Computed values

formula & space group & theory & result \\
\hline
rutile CoF₂ & - & HSE06 & unit-cell volume 70.86 Å³; number of formula units Z 2; volume per atom 11.81 Å³ \\
B4NP2As & R3m & PET-OMat-S (machine-learned potential) & unit-cell volume (hexagonal axes) 261.6 Å³; number of formula units Z 3 \\
V3MoSi2 & Fmm2 & vdW-DF3-opt2 & volume of the unit cell 323.1 Å³; number of atoms in the cell 24; volume per atom 13.46 Å³ \\
As4 Ni2 Pd2 Ti2 Zr1 & Pm & r2SCAN & cell volume (11 atoms) 178.2 Å³ \\
As3 Ge1 Hg2 P1 Sn1 & P1 & r2SCAN & conventional cell volume 209.0 Å³; number of formula units Z 1 \\
Al2 As4 B4 P1 Sb1 & Cm & HSE06 & volume of the unit cell 401.9 Å³; number of atoms in the cell 24 \\
Br1 H3 S1 & R3m & HSE06+D3 & unit-cell volume (hexagonal axes, Z = 3) 236.8 Å³ \\
AcVO4 & I41/a & r2SCAN & cell volume V (24 atoms) 346.8 Å³; volume per atom 14.45 Å³ \\
Ba2 La1 O6 Sb1 & R3̄ & HSE06 & unit cell volume (hexagonal axes) 481.2 Å³; number of atoms in the cell 30 \\
O6 Sr2 Ti1 Zr1 & Fm3̄m & PBE & unit cell volume (40 atoms) 534.9 Å³ \\
Ag1 La2 Zn3 & Cm & r2SCAN & volume of the unit cell 273.6 Å³; number of atoms in the cell 12 \\
Mn1 Pd15 S16 & C2/m & r2SCAN & volume of the conventional unit cell 1117 Å³; number of formula units Z 2 \\
As2 Cu4 Mg1 & R3̄m & r2SCAN & unit cell volume (hexagonal axes, 21 atoms) 310.4 Å³; volume per atom 14.78 Å³ \\
ScTiPtGa & P4mm & PBEsol & volume of the unit cell 65.00 Å³; number of formula units Z 1; volume per atom 16.25 Å³ \\
TaNb2SbO10 & Pm & PBEsol & cell volume 192.6 Å³; number of formula units Z 1 \\
Be1 Mn1 Mo1 Nb3 Si2 & C2/m & r2SCAN & volume of the unit cell (Z = 4) 460.5 Å³ \\
K2 Mg1 Pd2 & P1̄ & r2SCAN & volume of the unit cell (Z = 6) 1204 Å³ \\
BaSnS2 & R-3m & r2SCAN+rVV10 & volume of the conventional unit cell (hexagonal axes) 343.2 Å³; number of atoms in the cell 12 \\
Ge1 O4 Sn1 & I4₁md & vdW-DF3-opt1 & cell volume V (24 atoms) 261.8 Å³ \\
C2 Sc1 Se2 Y3 & P3m1 & HSE06 & cell volume V (Z = 1) 153.5 Å³; volume per atom 19.19 Å³ \\
Ba9 O2 Sn3 & P3̄m1 & r2SCAN & unit cell volume 501.9 Å³; number of atoms in the cell 14 \\
Pb3 Pt1 S7 Te1 & R3m & r2SCAN+rVV10 & cell volume (hexagonal axes) 931.6 Å³; number of formula units Z 3 \\
V2RhC & P63/mmc & r2SCAN & cell volume 90.87 Å³; number of formula units Z 2 \\
Ba1 Cs1 P1 & P4/nmm & LDA & cell volume 230.9 Å³; number of formula units Z 2 \\
Fe5Zn3Cr4O16 & C222 & PBE+U & unit-cell volume (56 atoms) 618.8 Å³ \\
Ag3 As7 Sn1 & P2₁/m & r2SCAN & unit cell volume (Z = 2) 513.7 Å³ \\
Ag2 Cd1 Se3 Si1 Te1 & Cm & MACE-MPA-0 (machine-learned potential) & volume of the unit cell (16 atoms) 449.1 Å³ \\
Ba2 K1 Nb1 O6 & C2/c & r2SCAN & volume of the unit cell 762.4 Å³; number of atoms in the cell 40 \\
Pb5SnS6 & P2/m & PET-MAD-S 1.6 (machine-learned potential) & conventional cell volume (Z = 1) 317.6 Å³ \\
Al1 Bi2 O6 Sc1 & P6̄m2 & LDA & unit cell volume 134.2 Å³; number of atoms in the cell 10; volume per atom 13.42 Å³ \\
Cd1 P1 Sb1 & R3m & r2SCAN & unit cell volume (hexagonal axes, 9 atoms) 212.4 Å³ \\
Hf2 S1 Se7 Ta2 & P3m1 & r2SCAN+D3(BJ) & volume of the unit cell 277.8 Å³; number of formula units Z 1 \\